Calculated properties

- Ca8Pt2Sb (C2/m), 121Sb Mössbauer spectrum: DFT (r2SCAN) isomer shift against InSb (Sb) 0.76 mm/s, quadrupole coupling (Sb) -6.24 mm/s, field gradient Vzz (Sb) 14.2 ×10²¹ V/m², field gradient's asymmetry (Sb) 0.63
- half-Heusler MgPtSb (F-43m), 121Sb Mössbauer spectrum: DFT (r2SCAN) isomer shift against InSb (Sb) 1.19 mm/s, quadrupole coupling (Sb) 0.00 mm/s
- Nb3V3Sb2 (#155), Sb-121 Mossbauer data: DFT (r2SCAN) isomer shift against InSb (Sb) 3.38 mm/s, quadrupole coupling (Sb) -0.10 mm/s, field gradient Vzz (Sb) 0.22 ×10²¹ V/m², field gradient's asymmetry (Sb) 0.00
- Ta2Rh2InSb (#122), Sb-121 Mossbauer data: DFT (r2SCAN) isomer shift against InSb (Sb) 2.93 mm/s, quadrupole coupling (Sb) -0.56 mm/s, field gradient Vzz (Sb) 1.28 ×10²¹ V/m², field gradient's asymmetry (Sb) 0.00
- BaPd2InSb (#129), Sb-121 Mossbauer data: DFT (r2SCAN) isomer shift against InSb (Sb) 1.00 mm/s, quadrupole coupling (Sb) -2.53 mm/s, field gradient Vzz (Sb) 5.78 ×10²¹ V/m², field gradient's asymmetry (Sb) 0.00
- Sr2Sb (#139), Sb-121 Mossbauer data: r²SCAN+rVV10 isomer shift against InSb (Sb) 1.48 mm/s, quadrupole coupling (Sb) 1.52 mm/s, field gradient Vzz (Sb) -3.47 ×10²¹ V/m², field gradient's asymmetry (Sb) 0.00
- CrSbO4 (#119), Sb-121 Mossbauer data: DFT (r2SCAN) isomer shift against InSb (Sb) 7.73 mm/s, quadrupole coupling (Sb) 6.64 mm/s, field gradient Vzz (Sb) -15.1 ×10²¹ V/m², field gradient's asymmetry (Sb) 0.00
- La2SbN (Pnma), 121Sb Mössbauer spectrum: r²SCAN+rVV10 isomer shift against InSb (Sb) 1.06 mm/s, quadrupole coupling (Sb) -3.76 mm/s, field gradient Vzz (Sb) 8.57 ×10²¹ V/m², field gradient's asymmetry (Sb) 0.31
- Mg2Rh3Sb (#164), Sb-121 Mossbauer data: DFT (r2SCAN) isomer shift against InSb (Sb) 3.45 mm/s, quadrupole coupling (Sb) 0.27 mm/s, field gradient Vzz (Sb) -0.62 ×10²¹ V/m², field gradient's asymmetry (Sb) 0.00
- Au5Sn4Sb (R-3m), 121Sb Mössbauer spectrum: DFT (r2SCAN) isomer shift against InSb (Sb) -2.02 mm/s, quadrupole coupling (Sb) -0.19 mm/s
- Ti6ZnSb2 (#189), Sb-121 Mossbauer data: DFT (r2SCAN) isomer shift against InSb (Sb) 2.14 mm/s, quadrupole coupling (Sb) -3.00 mm/s, field gradient Vzz (Sb) 6.84 ×10²¹ V/m², field gradient's asymmetry (Sb) 0.00
- La2Y2CSb2 (#139), Sb-121 Mossbauer data: r²SCAN+rVV10 isomer shift against InSb (Sb) 1.62 mm/s, quadrupole coupling (Sb) 0.97 mm/s, field gradient Vzz (Sb) -2.20 ×10²¹ V/m², field gradient's asymmetry (Sb) 0.00
- Ti6ZnSb (#187), Sb-121 Mossbauer data: DFT (r2SCAN) isomer shift against InSb (Sb) 3.00 mm/s, quadrupole coupling (Sb) 0.04 mm/s, field gradient Vzz (Sb) -0.088 ×10²¹ V/m², field gradient's asymmetry (Sb) 0.42
- In5Sb (#38), Sb-121 Mossbauer data: DFT (r2SCAN) isomer shift against InSb (Sb) -1.85 mm/s, quadrupole coupling (Sb) -2.53 mm/s, field gradient Vzz (Sb) 5.78 ×10²¹ V/m², field gradient's asymmetry (Sb) 0.34
- RbTlSb (#12), Sb-121 Mossbauer data: r²SCAN+rVV10 isomer shift against InSb (Sb) -0.73 mm/s, quadrupole coupling (Sb) -12.78 mm/s, field gradient Vzz (Sb) 29.2 ×10²¹ V/m², field gradient's asymmetry (Sb) 0.50